compound & symmetry & method & result \\
\hline
vysotskite (PdS) & P42/m & PBEsol & conventional cell volume 269.7 Å³; number of atoms in the cell 16 \\
AlGaYN3 & Cm & SevenNet-0 (machine-learned potential) & volume of the conventional unit cell 326.7 Å³; number of atoms in the cell 24; volume per atom 13.61 Å³ \\